First-principles data

r²SCAN+rVV10 gives the 119Sn Mössbauer spectrum of Sn(OH)Cl3·3H2O (P21/c) an isomer shift against CaSnO3 or SnO2 (Sn) of 0.34 mm/s, a quadrupole splitting (Sn) of -0.39 mm/s, a field gradient Vzz (Sn) of 4.26 ×10²¹ V/m² and a field gradient's asymmetry (Sn) of 0.85. r²SCAN gives the 119Sn Mössbauer spectrum of Ca2Pt4SnGe3 (P-4m2) an isomer shift against CaSnO3 or SnO2 (Sn) of 1.64 mm/s, a quadrupole splitting (Sn) of 1.10 mm/s, a field gradient Vzz (Sn) of -13.2 ×10²¹ V/m² and a field gradient's asymmetry (Sn) of 0.00. r²SCAN predicts that the 119Sn Mössbauer spectrum of ZnSnO3 (R-3c) has an isomer shift against CaSnO3 or SnO2 (Sn) of 0.06 mm/s, a quadrupole splitting (Sn) of 0.03 mm/s, a field gradient Vzz (Sn) of -0.36 ×10²¹ V/m² and a field gradient's asymmetry (Sn) of 0.00. r²SCAN gives the 119Sn Mössbauer spectrum of SrPd2Sn2 (C2/m) an isomer shift against CaSnO3 or SnO2 (Sn) of 1.93 mm/s, a quadrupole splitting (Sn) of -1.24 mm/s, a field gradient Vzz (Sn) of 15.0 ×10²¹ V/m² and a field gradient's asymmetry (Sn) of 0.03. r²SCAN+rVV10 gives the 119Sn Mössbauer spectrum of C10H18P2Sn (C2/c) an isomer shift against CaSnO3 or SnO2 (Sn) of 3.03 mm/s, a quadrupole splitting (Sn) of -0.03 mm/s, a field gradient Vzz (Sn) of 0.41 ×10²¹ V/m² and a field gradient's asymmetry (Sn) of 0.09. r²SCAN predicts that the 119Sn Mössbauer spectrum of SrMgAlSn2 (I-4m2) has an isomer shift against CaSnO3 or SnO2 (Sn) of 2.12 mm/s, a quadrupole splitting (Sn) of 1.47 mm/s, a field gradient Vzz (Sn) of -16.3 ×10²¹ V/m² and a field gradient's asymmetry (Sn) of 0.76. r²SCAN gives the 119Sn Mössbauer spectrum of SrZn2Sn2 (I4/mmm) an isomer shift against CaSnO3 or SnO2 (Sn) of 2.24 mm/s, a quadrupole splitting (Sn) of 1.49 mm/s, a field gradient Vzz (Sn) of -18.0 ×10²¹ V/m² and a field gradient's asymmetry (Sn) of 0.00. r²SCAN predicts that the 119Sn Mössbauer spectrum of orthorhombic strontium stannate (Pnma) has an isomer shift against CaSnO3 or SnO2 (Sn) of 0.04 mm/s, a quadrupole splitting (Sn) of -0.06 mm/s, a field gradient Vzz (Sn) of 0.74 ×10²¹ V/m² and a field gradient's asymmetry (Sn) of 0.07. r²SCAN gives the 119Sn Mössbauer spectrum of GaSnAsO6 (P-31c) an isomer shift against CaSnO3 or SnO2 (Sn) of 0.01 mm/s, a quadrupole splitting (Sn) of 0.15 mm/s, a field gradient Vzz (Sn) of -1.79 ×10²¹ V/m² and a field gradient's asymmetry (Sn) of 0.00. r²SCAN predicts that the 119Sn Mössbauer spectrum of Al2SnS4 (Cccm) has an isomer shift against CaSnO3 or SnO2 (Sn) of 4.16 mm/s, a quadrupole splitting (Sn) of -0.28 mm/s, a field gradient Vzz (Sn) of 3.11 ×10²¹ V/m² and a field gradient's asymmetry (Sn) of 0.75. r²SCAN predicts that the 119Sn Mössbauer spectrum of Sc3SnN (Pm-3m) has an isomer shift against CaSnO3 or SnO2 (Sn) of 1.57 mm/s and a quadrupole splitting (Sn) of 0.00 mm/s. r²SCAN predicts that the 119Sn Mössbauer spectrum of Ag4AlSn (P4/mmm) has an isomer shift against CaSnO3 or SnO2 (Sn) of 2.51 mm/s, a quadrupole splitting (Sn) of 0.26 mm/s, a field gradient Vzz (Sn) of -3.14 ×10²¹ V/m² and a field gradient's asymmetry (Sn) of 0.00. r²SCAN gives the 119Sn Mössbauer spectrum of CeMgSn (Pnma) an isomer shift against CaSnO3 or SnO2 (Sn) of 1.80 mm/s, a quadrupole splitting (Sn) of -0.98 mm/s, a field gradient Vzz (Sn) of 11.8 ×10²¹ V/m² and a field gradient's asymmetry (Sn) of 0.15. r²SCAN predicts that the 119Sn Mössbauer spectrum of La5Ru2Sn (I4/mcm) has an isomer shift against CaSnO3 or SnO2 (Sn) of 1.85 mm/s, a quadrupole splitting (Sn) of 0.28 mm/s, a field gradient Vzz (Sn) of -3.42 ×10²¹ V/m² and a field gradient's asymmetry (Sn) of 0.00. r²SCAN predicts that the 119Sn Mössbauer spectrum of Mg8GaSn2 (C2/m) has an isomer shift against CaSnO3 or SnO2 (Sn) of 2.00 mm/s, a quadrupole splitting (Sn) of -0.25 mm/s, a field gradient Vzz (Sn) of 2.94 ×10²¹ V/m² and a field gradient's asymmetry (Sn) of 0.41. r²SCAN+rVV10 predicts that the 119Sn Mössbauer spectrum of CsSnAs (C2/m) has an isomer shift against CaSnO3 or SnO2 (Sn) of 2.60 mm/s, a quadrupole splitting (Sn) of -1.75 mm/s, a field gradient Vzz (Sn) of 19.5 ×10²¹ V/m² and a field gradient's asymmetry (Sn) of 0.74.